{"formula": "IrNi3La3", "sg": "Cmcm", "xc": "DFT (r2SCAN)", "E above hull [meV atom⁻¹]": 55, "cohesive energy of the solid [eV/atom]": 5.09, "N(E_F) [per eV per atom]": 0.70, "γ_band [mJ/(mol K²)]": 11.55, "density [g/cm^3]": 9.01, "formation enthalpy with spin-orbit coupling [eV/atom]": -0.392}
{"formula": "ScPtAl", "sg": "Pnma", "xc": "DFT (r2SCAN)", "E above hull [meV atom⁻¹]": 0.0, "cohesive energy of the solid [eV/atom]": 5.67, "N(E_F) [per eV per atom]": 0.44, "γ_band [mJ/(mol K²)]": 3.12, "density [g/cm^3]": 8.46, "formation enthalpy with spin-orbit coupling [eV/atom]": -1.229}
{"formula": "Cu2AsS3", "sg": "Cc", "xc": "DFT (r2SCAN)", "E above hull [meV atom⁻¹]": 90, "cohesive energy of the solid [eV/atom]": 3.47, "N(E_F) [per eV per atom]": 0.68, "γ_band [mJ/(mol K²)]": 9.60, "density [g/cm^3]": 4.41}
{"formula": "Ag9La2Ca", "sg": "R-3m", "xc": "DFT (r2SCAN)", "E above hull [meV atom⁻¹]": 75, "cohesive energy of the solid [eV/atom]": 3.17, "N(E_F) [per eV per atom]": 0.63, "γ_band [mJ/(mol K²)]": 17.8, "density [g/cm^3]": 8.16}
{"formula": "Ga4CuBa3", "sg": "Pmmn", "xc": "DFT (r2SCAN)", "E above hull [meV atom⁻¹]": 50, "cohesive energy of the solid [eV/atom]": 3.09, "N(E_F) [per eV per atom]": 0.36, "γ_band [mJ/(mol K²)]": 6.80, "density [g/cm^3]": 5.39}
{"formula": "AlY2Si", "sg": "P2_1/m", "xc": "DFT (r2SCAN)", "E above hull [meV atom⁻¹]": 5, "cohesive energy of the solid [eV/atom]": 4.86, "N(E_F) [per eV per atom]": 0.35, "γ_band [mJ/(mol K²)]": 3.32, "density [g/cm^3]": 4.11}
{"formula": "Ir2B3", "sg": "C2/m", "xc": "DFT (r2SCAN)", "E above hull [meV atom⁻¹]": 105, "cohesive energy of the solid [eV/atom]": 6.67, "N(E_F) [per eV per atom]": 0.30, "γ_band [mJ/(mol K²)]": 3.55, "density [g/cm^3]": 13.73, "formation enthalpy with spin-orbit coupling [eV/atom]": -0.092}
{"formula": "vanadium antimonide (VSb)", "sg": "Pmma", "xc": "r²SCAN+rVV10", "E above hull [meV atom⁻¹]": 192, "cohesive energy of the solid [eV/atom]": 3.95, "N(E_F) [per eV per atom]": 0.65, "γ_band [mJ/(mol K²)]": 3.04, "density [g/cm^3]": 7.13, "formation enthalpy with spin-orbit coupling [eV/atom]": -0.083}
{"formula": "CuYSi", "sg": "I4_1md", "xc": "DFT (r2SCAN)", "E above hull [meV atom⁻¹]": 32, "cohesive energy of the solid [eV/atom]": 4.93, "N(E_F) [per eV per atom]": 0.58, "γ_band [mJ/(mol K²)]": 4.14, "density [g/cm^3]": 5.33}
{"formula": "Al13Ru4", "sg": "C2/m", "xc": "DFT (r2SCAN)", "E above hull [meV atom⁻¹]": 0.0, "cohesive energy of the solid [eV/atom]": 4.80, "N(E_F) [per eV per atom]": 0.26, "γ_band [mJ/(mol K²)]": 10.5, "density [g/cm^3]": 4.87}
{"formula": "InZn2ZrHf", "sg": "Amm2", "xc": "DFT (r2SCAN)", "E above hull [meV atom⁻¹]": 0.0, "cohesive energy of the solid [eV/atom]": 3.83, "N(E_F) [per eV per atom]": 0.41, "γ_band [mJ/(mol K²)]": 4.85, "density [g/cm^3]": 9.20, "formation enthalpy with spin-orbit coupling [eV/atom]": -0.354}
{"formula": "RhGdSi", "sg": "Pnma", "xc": "DFT (r2SCAN)", "E above hull [meV atom⁻¹]": 16, "cohesive energy of the solid [eV/atom]": 5.74, "N(E_F) [per eV per atom]": 0.46, "γ_band [mJ/(mol K²)]": 3.24, "density [g/cm^3]": 8.75}